Simulation summary

tetragonal Cd4LaSr3 (P4/mmm) by DFT (r2SCAN) → atomic volume 32 Å3/atom
orthorhombic Al9TaTi2 (Fmmm) by PET-OMat-S (machine-learned potential) → atomic volume 16 Å3/atom
cubic terbium trihydride (Pm-3n) by DFT (r2SCAN) → atomic volume 9 Å3/atom
tetragonal ordered CdSe0.5Te0.5 (P4/nmm) by vdW-DF-cx → atomic volume 25 Å3/atom
LiCeF5 (I41/a) by DFT (r2SCAN) → atomic volume 13 Å3/atom
tetragonal AlBaGeF (P4/nmm) by DFT (r2SCAN) → atomic volume 22 Å3/atom
tetragonal CuNb2 (I4/mcm) by DFT-PBEsol → atomic volume 16 Å3/atom
monoclinic C7H6AgClO3 (C2/c) by r2SCAN+rVV10 → atomic volume 11 Å3/atom
monoclinic ZrSc5Sb6 (C2/m) by DFT (r2SCAN) → atomic volume 25 Å3/atom
tetragonal Pt5ScSb (P4/mmm) by DFT-PBEsol → atomic volume 17 Å3/atom
Ra2RhH6 (Fm-3m) by DFT (r2SCAN) → atomic volume 16 Å3/atom
tetragonal AgFr2Br5 (I4mm) by r2SCAN+rVV10 → atomic volume 38 Å3/atom
WNi3Zn2 (P4/mmm) by AM05 → atomic volume 12 Å3/atom
orthorhombic Cu4Si (Cmmm) by r2SCAN+SOC → atomic volume 13 Å3/atom
rhombohedral Ga3N2As (R3), 1.5 GPa by DFT (r2SCAN) → atomic volume 15 Å3/atom
P2S3 (R-3m) by MACE-MPA-0+D3(BJ) (machine-learned potential) → atomic volume 19 Å3/atom